r2SCAN predicts that LuVGe (I4/mmm) has an energy above competing phases of -13 meV/atom and a states at Fermi level of 0.32 per eV per atom. PBE+U gives Rb$_{2}$K$_{2}$V$_{5}$O$_{12}$ (P$\bar{3}$m1) a net moment of 0.24 μB per atom. r2SCAN+rVV10 predicts that Ga2S3 (Pmmn) has a net moment of 0.00 μB per atom. PET-OMat-S+D3(BJ) (machine-learned potential) gives Ca$_{2}$PI (R$\bar{3}$m) a mean lattice thermal conductivity at 300 K of 3.301 W/(m K), a lattice thermal conductivity across the c axis at 300 K of 3.780 W/(m K), a lattice thermal conductivity along the c axis at 300 K of 2.342 W/(m K) and a mean lattice thermal conductivity at 300 K with a single isotope of each element of 3.316 W/(m K).